First-principles data

- CeAuI6 (P-1): r²SCAN+rVV10 absolute value of the spin moment μS at the Ce site (SOC included) 0.44 Bohr magnetons
- Hf₃ZrMn₂ (P4/mmm, tetragonal): DFT (r2SCAN) absolute value of the spin moment μS at the Mn site (SOC included) 3.53 Bohr magnetons
- Cm₆ReO₁₂ (R-3, rhombohedral): DFT (r2SCAN) Cm spin moment magnitude (with SOC) 6.10 Bohr magnetons, absolute value of the spin moment μS at the Re site (SOC included) 0.38 Bohr magnetons
- NiPt₅As (P4/mmm, tetragonal): DFT (r2SCAN) absolute value of the spin moment μS at the Ni site (SOC included) 1.18 Bohr magnetons
- RbCuAuBr₆ (P1, triclinic): r²SCAN+U+rVV10 absolute value of the spin moment μS at the Cu site (SOC included) 0.45 Bohr magnetons, net spin moment with SOC 0.99 μB per formula unit
- Ni₅Pt₇ (C2/m, monoclinic): DFT (r2SCAN) absolute value of the spin moment μS at the Pt site (SOC included) 0.30 Bohr magnetons, net spin moment with SOC 6.60 μB per formula unit
- K2PbUSe4 (P2/m): r²SCAN+rVV10 absolute value of the spin moment μS at the U site (SOC included) 1.89 Bohr magnetons
- Ba₂PbIrO₆ (C2/m, monoclinic): DFT (r2SCAN) absolute value of the spin moment μS at the Ir site (SOC included) 1.09 Bohr magnetons, absolute value of the spin moment μS at the O site (SOC included) 0.16 Bohr magnetons
- NiRh₆Ir (P4/mmm, tetragonal): DFT (r2SCAN) absolute value of the spin moment μS at the Ni site (SOC included) 0.88 Bohr magnetons
- SrCuCmSe₃ (Cmcm, orthorhombic): r²SCAN+rVV10 Cm spin moment magnitude (with SOC) 6.54 Bohr magnetons
- MnIr₂Zn (Fm-3m, cubic): DFT (r2SCAN) absolute value of the spin moment μS at the Mn site (SOC included) 3.47 Bohr magnetons
- Cs₃U₂NpSe₆ (C2/m, monoclinic): r²SCAN+rVV10 absolute value of the spin moment μS at the U site (SOC included) 2.51 Bohr magnetons, absolute value of the spin moment μS at the Np site (SOC included) 3.62 Bohr magnetons, net spin moment with SOC 9.65 μB per formula unit
- LiCa₂IrO₆ (P2₁/c, monoclinic): DFT (r2SCAN) absolute value of the spin moment μS at the Ir site (SOC included) 0.68 Bohr magnetons, net spin moment with SOC 1.83 μB per formula unit
- Gd₃MnI₃ (P2₁/m, monoclinic): r²SCAN+rVV10 absolute value of the spin moment μS at the Gd site (SOC included) 7.38 Bohr magnetons, absolute value of the spin moment μS at the Mn site (SOC included) 3.48 Bohr magnetons
- Co₂Pt₉Cu (P4/mmm, tetragonal): DFT (r2SCAN) absolute value of the spin moment μS at the Co site (SOC included) 2.30 Bohr magnetons
- TlAgPuCl₅ (C2/c, monoclinic): r²SCAN+U absolute value of the spin moment μS at the Pu site (SOC included) 4.56 Bohr magnetons, net spin moment with SOC 4.86 μB per formula unit
- MnSn₃ (P-1, triclinic): DFT (r2SCAN) absolute value of the spin moment μS at the Mn site (SOC included) 3.76 Bohr magnetons
- Rb₂HgNiF₆ (Fm-3m, cubic): r²SCAN+U absolute value of the spin moment μS at the Ni site (SOC included) 1.73 Bohr magnetons
- Sr₂PdAuN (P4/mmm, tetragonal): DFT (r2SCAN) absolute value of the spin moment μS at the Pd site (SOC included) 0.16 Bohr magnetons, absolute value of the spin moment μS at the N site (SOC included) 0.18 Bohr magnetons
- CsNpVO₆ (Imma, orthorhombic): DFT (r2SCAN) absolute value of the spin moment μS at the Np site (SOC included) 0.94 Bohr magnetons
- Fe₂Pd₉Sn (P4/mmm, tetragonal): DFT (r2SCAN) absolute value of the spin moment μS at the Fe site (SOC included) 3.60 Bohr magnetons, net spin moment with SOC 9.10 μB per formula unit
- Sc12Fe6Bi (Im-3): DFT (r2SCAN) absolute value of the spin moment μS at the Sc site (SOC included) 0.20 Bohr magnetons, absolute value of the spin moment μS at the Fe site (SOC included) 1.97 Bohr magnetons, net spin moment with SOC 7.06 μB per formula unit
- Sr₂LaPtO₆ (P2₁/c, monoclinic): DFT (r2SCAN) absolute value of the spin moment μS at the Pt site (SOC included) 0.21 Bohr magnetons, net spin moment with SOC 0.57 μB per formula unit
- Ag2Cr3SbS8 (R-3m): DFT (r2SCAN) absolute value of the spin moment μS at the Cr site (SOC included) 2.74 Bohr magnetons
- CeHg3 (P63/mmc): DFT (r2SCAN) absolute value of the spin moment μS at the Ce site (SOC included) 1.04 Bohr magnetons
- Eu₆UO₁₂ (R-3, rhombohedral): DFT (r2SCAN) absolute value of the spin moment μS at the Eu site (SOC included) 5.93 Bohr magnetons, net spin moment with SOC 35.86 μB per formula unit
- Mn₄Sb₃As (P-6m2, hexagonal): DFT (r2SCAN) absolute value of the spin moment μS at the Mn site (SOC included) 3.87 Bohr magnetons, absolute value of the spin moment μS at the Sb site (SOC included) 0.17 Bohr magnetons, absolute value of the spin moment μS at the As site (SOC included) 0.17 Bohr magnetons, net spin moment with SOC 14.99 μB per formula unit
- Rb₂PuF₇ (C2/c, monoclinic): r²SCAN+U absolute value of the spin moment μS at the Pu site (SOC included) 2.56 Bohr magnetons, net spin moment with SOC 2.84 μB per formula unit
- Cs₂Np₂VSe₆ (C2/m, monoclinic): r²SCAN+rVV10 absolute value of the spin moment μS at the Np site (SOC included) 3.02 Bohr magnetons, absolute value of the spin moment μS at the V site (SOC included) 2.35 Bohr magnetons, net spin moment with SOC 8.75 μB per formula unit
- La₂Ni₄IrSb₃ (P-4m2, tetragonal): DFT (r2SCAN) absolute value of the spin moment μS at the Ir site (SOC included) 0.44 Bohr magnetons
- MnRh2Te4 (Fd-3m): r²SCAN+rVV10 absolute value of the spin moment μS at the Mn site (SOC included) 4.12 Bohr magnetons
- USn₂Cl₈ (C2/m, monoclinic): r²SCAN+rVV10 absolute value of the spin moment μS at the U site (SOC included) 1.75 Bohr magnetons